Simulation summary

Task: estimate the DFT-r2SCAN result for MgTiRhIr (F4̄3m).
Answer: interband part of Im ε(ω) at a photon energy of 0.5 eV 89, interband part of Im ε(ω) at a photon energy of 0.75 eV 68, interband part of Im ε(ω) at a photon energy of 1 eV 54, interband part of Im ε(ω) at a photon energy of 1.25 eV 44, interband part of Im ε(ω) at a photon energy of 1.5 eV 30 and interband part of Im ε(ω) at a photon energy of 2 eV 19

Q: What does DFT-r2SCAN give for NiCu₂Au₄ (I4/mmm)?
A: The interband part of Im ε(ω) at a photon energy of 3 eV is 9.2 and the interband part of Im ε(ω) at a photon energy of 5 eV is 5.3.

Q: What does DFT-r2SCAN give for SmPd₂Ga₂ (I4/mmm)?
A: The interband part of Im ε(ω) at a photon energy of 0.5 eV is 88, the interband part of Im ε(ω) at a photon energy of 0.75 eV is 52, the interband part of Im ε(ω) at a photon energy of 1 eV is 30, the interband part of Im ε(ω) at a photon energy of 1.25 eV is 18, the interband part of Im ε(ω) at a photon energy of 1.5 eV is 12 and the interband part of Im ε(ω) at a photon energy of 2 eV is 7.0.

Q: What does DFT-r2SCAN give for SC16 GaAs (Pa-3)?
A: The interband part of Im ε(ω) at a photon energy of 0.5 eV is 3.6, the interband part of Im ε(ω) at a photon energy of 0.75 eV is 3.0, the interband part of Im ε(ω) at a photon energy of 1 eV is 2.7, the interband part of Im ε(ω) at a photon energy of 1.25 eV is 2.9, the interband part of Im ε(ω) at a photon energy of 1.5 eV is 3.8 and the interband part of Im ε(ω) at a photon energy of 2 eV is 7.9.

Q: What does DFT-r2SCAN give for Li₃Zn₂Sn₄ (P6₃/mmc)?
A: The interband part of Im ε(ω) at a photon energy of 3 eV is 23 and the interband part of Im ε(ω) at a photon energy of 5 eV is 5.1.

Task: estimate the DFT-r2SCAN result for Mg2IrAu (P4/mmm).
Answer: interband part of Im ε(ω) at a photon energy of 0.5 eV 33, interband part of Im ε(ω) at a photon energy of 0.75 eV 29, interband part of Im ε(ω) at a photon energy of 1 eV 42, interband part of Im ε(ω) at a photon energy of 1.25 eV 40, interband part of Im ε(ω) at a photon energy of 1.5 eV 29 and interband part of Im ε(ω) at a photon energy of 2 eV 19

Task: estimate the DFT-r2SCAN result for YRh₂B (Cmcm).
Answer: interband part of Im ε(ω) at a photon energy of 0.5 eV 51, interband part of Im ε(ω) at a photon energy of 0.75 eV 61, interband part of Im ε(ω) at a photon energy of 1 eV 36, interband part of Im ε(ω) at a photon energy of 1.25 eV 28, interband part of Im ε(ω) at a photon energy of 1.5 eV 26 and interband part of Im ε(ω) at a photon energy of 2 eV 22

Q: What does DFT-r2SCAN give for Ca₂Pt₄Zn₃Ge (P4̄m2)?
A: The interband part of Im ε(ω) at a photon energy of 0.5 eV is 72, the interband part of Im ε(ω) at a photon energy of 0.75 eV is 44, the interband part of Im ε(ω) at a photon energy of 1 eV is 39, the interband part of Im ε(ω) at a photon energy of 1.25 eV is 36, the interband part of Im ε(ω) at a photon energy of 1.5 eV is 28 and the interband part of Im ε(ω) at a photon energy of 2 eV is 15.

Task: estimate the DFT-r2SCAN result for Ca₃Ni₄Ge₂ (C2/m).
Answer: interband part of Im ε(ω) at a photon energy of 3 eV 8.1 and interband part of Im ε(ω) at a photon energy of 5 eV 5.1

Q: What does DFT-r2SCAN give for TiAuIn (P6₃/mmc)?
A: The interband part of Im ε(ω) at a photon energy of 0.5 eV is 35, the interband part of Im ε(ω) at a photon energy of 0.75 eV is 32, the interband part of Im ε(ω) at a photon energy of 1 eV is 26, the interband part of Im ε(ω) at a photon energy of 1.25 eV is 25, the interband part of Im ε(ω) at a photon energy of 1.5 eV is 23 and the interband part of Im ε(ω) at a photon energy of 2 eV is 20.

Task: estimate the DFT-r2SCAN result for Sc₄OsGa₃ (P4/mmm).
Answer: interband part of Im ε(ω) at a photon energy of 3 eV 18 and interband part of Im ε(ω) at a photon energy of 5 eV 11

Task: estimate the DFT-r2SCAN result for ScW2Al4 (I4/mmm).
Answer: interband part of Im ε(ω) at a photon energy of 3 eV 12 and interband part of Im ε(ω) at a photon energy of 5 eV 12

Task: estimate the DFT-r2SCAN result for LaHfGe (I4/mmm).
Answer: interband part of Im ε(ω) at a photon energy of 3 eV 13 and interband part of Im ε(ω) at a photon energy of 5 eV 9.4

Q: What does DFT-r2SCAN give for CoIn3 (P42/mnm)?
A: The interband part of Im ε(ω) at a photon energy of 3 eV is 37 and the interband part of Im ε(ω) at a photon energy of 5 eV is 6.5.

Task: estimate the DFT-r2SCAN result for Ni₂PtGe (P4/mmm).
Answer: interband part of Im ε(ω) at a photon energy of 3 eV 13 and interband part of Im ε(ω) at a photon energy of 5 eV 8.4

Q: What does DFT-r2SCAN give for La2Al3 (Cmce)?
A: The interband part of Im ε(ω) at a photon energy of 3 eV is 12 and the interband part of Im ε(ω) at a photon energy of 5 eV is 8.4.